BaCu₄P₁₀ (space group R3m, no. 160)
functional: DFT-r2SCAN
r2SCAN gap without the coupling: 0.20 eV

Bi₂ScS₄Br (space group C2/m, no. 12)
functional: DFT-r2SCAN
r2SCAN gap without the coupling: 2.17 eV

Li₈CeS₆ (space group R-3, no. 148)
functional: DFT-r2SCAN
r2SCAN gap without the coupling: 1.52 eV

KCaAsS₄ (space group P2₁/m, no. 11)
functional: DFT-r2SCAN
r2SCAN gap without the coupling: 2.29 eV

CsCdZnCl₅ (space group C2/c, no. 15)
functional: DFT-r2SCAN
r2SCAN gap without the coupling: 3.96 eV

RbTlSiSeS2 (space group C2/m)
functional: DFT-r2SCAN
r2SCAN gap without the coupling: 2.46 eV

C₉H₁₁NO₆S (space group P-1, no. 2)
functional: DFT-r2SCAN
r2SCAN gap without the coupling: 2.36 eV

YCuSnSe₃ (space group P2₁/m, no. 11)
functional: DFT-r2SCAN
r2SCAN gap without the coupling: 1.22 eV

Tl2SrSiO4 (space group Pmn21)
functional: DFT-r2SCAN
r2SCAN gap without the coupling: 1.35 eV

Bi2(SO4)3 (space group C2/c)
functional: DFT-r2SCAN
r2SCAN gap without the coupling: 4.69 eV

Sc₂Cl₃ (space group C2/m, no. 12)
functional: DFT-r2SCAN
r2SCAN gap without the coupling: 0.75 eV

Cs4NiP2S8 (space group P-1)
functional: DFT-r2SCAN
r2SCAN gap without the coupling: 1.58 eV